{"compound": "tetragonal YSi₂", "method": "PBEsol", "unit-cell volume (12 atoms) [Å³]": 224.5}
{"compound": "hexagonal ZnF₂", "space_group": "P6₂22, hexagonal", "method": "PBEsol", "volume of the unit cell [Å³]": 201.1, "number of atoms in the cell": 9}
{"compound": "monoclinic Cs₂CuAgCrTe₄", "space_group": "Cm, monoclinic", "method": "r²SCAN+rVV10", "volume of the unit cell [Å³]": 555.1, "number of formula units Z": 2}
{"compound": "orthorhombic V₂Rh₅Ge", "space_group": "Pbam, orthorhombic", "method": "r2SCAN", "volume of the unit cell [Å³]": 218.2, "number of formula units Z": 2}
{"compound": "cubic AuCu", "space_group": "Pm3̄m, cubic", "method": "MACE-MPA-0 (machine-learned potential)", "cell volume V (2 atoms) [Å³]": 30.25, "volume per atom [Å³]": 15.12}
{"compound": "CdCl2-type NiCl2", "space_group": "R-3m", "method": "r²SCAN+rVV10", "cell volume (hexagonal axes) [Å³]": 192.4, "number of formula units Z": 3}
{"compound": "rock-salt CaSe", "method": "PBE", "volume of the unit cell [Å³]": 211.8, "number of formula units Z": 4}
{"compound": "rhombohedral Y₂Cr₃Al", "space_group": "R3̄m, rhombohedral", "method": "PET-OMat-S (machine-learned potential)", "cell volume V (hexagonal axes, Z = 3) [Å³]": 334.6}
{"compound": "tetragonal MoO₂", "method": "r2SCAN", "cell volume (Z = 2) [Å³]": 68.49, "volume per atom [Å³]": 11.41}
{"compound": "PbSn2Se3", "space_group": "P-3m1", "method": "mBEEF", "cell volume V [Å³]": 168.1, "number of atoms in the cell": 6}
{"compound": "hexagonal CaMoN₂", "space_group": "P6₃/mmc, hexagonal", "method": "PBEsol", "conventional cell volume [Å³]": 87.97, "number of formula units Z": 2}
{"compound": "trigonal Ga₃PSb₂", "space_group": "P3m1, trigonal", "method": "PET-OMat-S (machine-learned potential)", "unit-cell volume [Å³]": 161.4, "number of formula units Z": 1}
{"compound": "rhombohedral PbSe", "space_group": "R3̄m, rhombohedral", "method": "rev-vdW-DF2", "cell volume V (hexagonal axes, Z = 3) [Å³]": 181.0, "volume per atom [Å³]": 30.17}
{"compound": "tetragonal Sc₂HfRu₃", "space_group": "P4/mmm, tetragonal", "method": "PBEsol", "volume of the conventional unit cell [Å³]": 96.53, "number of atoms in the cell": 6, "volume per atom [Å³]": 16.09}
{"compound": "Rb2CaSnTe4", "space_group": "I-42m", "method": "r2SCAN", "volume of the unit cell [Å³]": 623.1, "number of formula units Z": 2}
{"compound": "rhombohedral Ti₄NbN₅", "space_group": "R3̄m, rhombohedral", "method": "PBEsol", "volume of the conventional unit cell (hexagonal axes) [Å³]": 286.4, "number of atoms in the cell": 30}
{"compound": "trigonal CdGe₂Se₂", "space_group": "P3̄m1, trigonal", "method": "HSE06", "unit cell volume [Å³]": 125.7, "number of atoms in the cell": 5}
{"compound": "stibioclaudetite (SbAsO₃)", "method": "rev-vdW-DF2", "volume of the conventional unit cell [Å³]": 323.6, "number of formula units Z": 4}
{"compound": "orthorhombic Cd₂STe", "space_group": "Pmc2₁, orthorhombic", "method": "PET-OMat-S (machine-learned potential)", "unit cell volume [Å³]": 247.5, "number of formula units Z": 2}
{"compound": "orthorhombic BaAuSn", "space_group": "Pnma, orthorhombic", "method": "PET-OMat-S (machine-learned potential)", "unit-cell volume (12 atoms) [Å³]": 354.8}
{"compound": "rhombohedral Zn₅S₂Te₃", "space_group": "R3m, rhombohedral", "method": "r2SCAN", "cell volume V (hexagonal axes) [Å³]": 746.1, "number of formula units Z": 3, "volume per atom [Å³]": 24.87}
{"compound": "tetragonal Cs₂NbOF₅", "space_group": "I4mm, tetragonal", "method": "PBEsol", "volume of the unit cell [Å³]": 384.4, "number of formula units Z": 2, "volume per atom [Å³]": 21.36}
{"compound": "trigonal Al₅GaP₃As₃", "space_group": "P31m, trigonal", "method": "GFN1-xTB (tight binding)", "conventional cell volume [Å³]": 260.0, "number of formula units Z": 1}
{"compound": "rhombohedral Na₃Bi₃ZrS₈", "space_group": "R3̄m, rhombohedral", "method": "HSE06", "volume of the conventional unit cell (hexagonal axes) [Å³]": 1118, "number of atoms in the cell": 45}
{"compound": "orthorhombic Pr(ClO₃)₃·2H₂O", "space_group": "P2₁2₁2₁, orthorhombic", "method": "r²SCAN+rVV10", "unit cell volume (76 atoms) [Å³]": 913.5}
{"compound": "monoclinic TiRh₂Al₅", "space_group": "Cm, monoclinic", "method": "r²SCAN+D3(BJ)", "unit cell volume (16 atoms) [Å³]": 232.9}
{"compound": "orthorhombic Dy₂Rh₃Si₅", "space_group": "Ibam, orthorhombic", "method": "r2SCAN", "cell volume V (40 atoms) [Å³]": 649.2}
{"compound": "SnGe", "space_group": "P-6m2", "method": "MACE-MPA-0 (machine-learned potential)", "cell volume [Å³]": 116.0, "number of atoms in the cell": 4, "volume per atom [Å³]": 29.00}
{"compound": "monoclinic In₃Au₂P₅", "space_group": "C2/m, monoclinic", "method": "PBEsol", "cell volume V (Z = 2) [Å³]": 378.7}
{"compound": "cubic KMnF₃", "method": "r²SCAN+rVV10", "unit cell volume [Å³]": 72.35, "number of atoms in the cell": 5, "volume per atom [Å³]": 14.47}
{"compound": "cubic Ba₂MgOsO₆", "space_group": "Fm3̄m, cubic", "method": "r2SCAN", "cell volume V (Z = 4) [Å³]": 526.8, "volume per atom [Å³]": 13.17}
{"compound": "rhombohedral In₂Ga₄AlAs₇", "space_group": "R3m, rhombohedral", "method": "PBEsol", "unit cell volume (hexagonal axes) [Å³]": 1019, "number of atoms in the cell": 42, "volume per atom [Å³]": 24.27}